crystal & symmetry & case & theory & remark & result \\
\hline
InGa7As8 & F-43m & O on As's site, site 16e at 0.13 0.13 0.13 & r2SCAN with HSE06 band edges & - & (−/+) thermodynamic transition level above the valence band edge 0.75 eV; (−/+) thermodynamic transition level below the conduction band edge 0.30 eV \\
InNi$_{2}$La$_{4}$B$_{6}$ & #166 & - & DFT (r2SCAN) & - & ε$_{2}$^inter(3 eV) 16; ε$_{2}$^inter(5 eV) 8.3 \\
(H3O)LiSO4 & Pna21 & O vacancy, site 4a at 0.01 0.3 0.47 & DD-RSH-CAM & further charges may be stable & (0/2+) thermodynamic transition level above the valence band edge 5.35 eV; (0/2+) thermodynamic transition level below the conduction band edge 5.72 eV \\
CuIr$_{2}$Co$_{2}$Fe$_{3}$ & #99 & 1 + 1 superlattice & MS-B86bl & - & total magnetic moment per atom 1.65 μB/atom \\